Calculated properties

1. HgCu2SbS4 in Fmm2: PET-OMat-S (machine-learned potential) unit cell volume 719.6 Å³, number of formula units Z 4, volume per atom 22.49 Å³
2. BrI₂ in C2, #5: HSE06+D3 (remark: doubtful: it relaxed to a cell whose proportions differ from the given one's by over 8%) unit cell volume (Z = 4) 545.1 Å³, volume per atom 45.43 Å³
3. InPdPrPt in P6₃mc, #186: GGA-PBEsol unit cell volume (8 atoms) 163.3 Å³
4. AuCsSe₂Te in C2/c, #15: PET-OMat-S (machine-learned potential) unit cell volume (Z = 4) 730.5 Å³
5. alpha-PbO2-type GeO₂ in Pbcn, #60: CHGNet 0.3.0 (machine-learned potential) unit cell volume (12 atoms) 114.3 Å³, volume per atom 9.528 Å³
6. MnOsSc₂ in Fm3̄m, #225: r²SCAN unit cell volume 280.0 Å³, number of formula units Z 4
7. Y2ScInN4 in C2/m: r2SCAN+D3(BJ)-ATM unit cell volume 211.5 Å³, number of formula units Z 2
8. B₃CsS₅ in P4̄2₁m, #113: GGA-PBE unit cell volume 424.8 Å³, number of atoms in the cell 18